{"formula": "Ti2NbPtN", "sg": "P4/mmm", "xc": "DFT-r2SCAN", "unit cell volume [Å³]": 70.30, "number of formula units Z": 1, "volume per atom [Å³]": 14.06}
{"formula": "In2AsSb", "sg": "P3m1", "xc": "PET-MAD-S 1.6 (machine-learned potential)", "unit cell volume [Å³]": 126.4, "number of formula units Z": 1}
{"formula": "TiNbN", "sg": "P3m1", "xc": "DFT-PBEsol", "unit cell volume [Å³]": 38.14, "number of atoms in the cell": 3}
{"formula": "Ca2In", "sg": "P-62m", "xc": "PET-OMAD-S (machine-learned potential)", "unit cell volume [Å³]": 286.5, "number of atoms in the cell": 9, "volume per atom [Å³]": 31.83}
{"formula": "RbMgAuS2", "sg": "Cmme", "xc": "DFT-PBEsol", "unit cell volume [Å³]": 498.8, "number of atoms in the cell": 20}
{"formula": "Y2Mn3CoSi4", "sg": "P-4m2", "xc": "DFT-PBEsol", "unit cell volume [Å³]": 149.2, "number of atoms in the cell": 10}
{"formula": "YRh", "sg": "P6_3/mmc", "xc": "DFT-PBEsol", "unit cell volume (4 atoms) [Å³]": 85.90}
{"formula": "3R-tungsten(IV) sulfide", "xc": "GFN1-xTB (tight binding)", "unit cell volume (hexagonal axes) [Å³]": 152.6, "number of formula units Z": 3}
{"formula": "RuSi2", "sg": "Fm-3m", "xc": "PW91", "unit cell volume (Z = 4) [Å³]": 184.5}
{"formula": "Cs2Li2MgZnS4", "sg": "C222", "xc": "DFT-PBEsol", "unit cell volume [Å³]": 462.8, "number of formula units Z": 2}
{"formula": "α-germanium", "xc": "SCAN", "unit cell volume (8 atoms) [Å³]": 181.5}
{"formula": "ordered Mg0.5Zn0.5O", "sg": "R-3m", "xc": "PET-OMAD-S (machine-learned potential)", "unit cell volume (hexagonal axes) [Å³]": 114.4, "number of atoms in the cell": 12, "volume per atom [Å³]": 9.537}
{"formula": "PtAgCu6", "sg": "P4/mmm", "xc": "DFT-r2SCAN", "unit cell volume [Å³]": 101.6, "number of formula units Z": 1}
{"formula": "Mg2CdTe3", "sg": "Cmc2_1", "xc": "r²SCAN+D3(BJ)-ATM", "unit cell volume (24 atoms) [Å³]": 810.8}
{"formula": "Ba7Tc8O24", "sg": "Pm-3m", "xc": "DFT-r2SCAN", "unit cell volume [Å³]": 512.1, "number of formula units Z": 1}
{"formula": "Ge3Si3P8", "sg": "C2", "xc": "PET-MAD-S 1.6 (machine-learned potential)", "unit cell volume [Å³]": 545.9, "number of formula units Z": 2}
{"formula": "Hf4AlC2Se", "sg": "P-6m2", "xc": "DFT-PBEsol", "unit cell volume (8 atoms) [Å³]": 127.0}
{"formula": "ordered Ta0.5Nb0.5P", "sg": "P-6m2", "xc": "DFT-PBE", "unit cell volume [Å³]": 64.79, "number of atoms in the cell": 4}
{"formula": "K2ZnF4", "sg": "Fd-3m", "xc": "DFT-r2SCAN", "unit cell volume (56 atoms) [Å³]": 972.2}
{"formula": "Pb4STe3", "sg": "P-1", "xc": "GFN1-xTB (tight binding)", "unit cell volume [Å³]": 224.0, "number of atoms in the cell": 8, "volume per atom [Å³]": 28.00}
{"formula": "LaInTe2", "sg": "R3m", "xc": "DFT-PBEsol", "unit cell volume (hexagonal axes) [Å³]": 429.9, "number of formula units Z": 3}
{"formula": "Sr3As2O6", "sg": "P-1", "xc": "DFT-r2SCAN", "unit cell volume (33 atoms) [Å³]": 538.9}
{"formula": "Hf2C", "sg": "P-31m", "xc": "rVV10", "unit cell volume [Å³]": 148.6, "number of atoms in the cell": 9}
{"formula": "AuCu4Sn3", "sg": "Pmm2", "xc": "DFT-r2SCAN", "unit cell volume [Å³]": 144.2, "number of formula units Z": 1}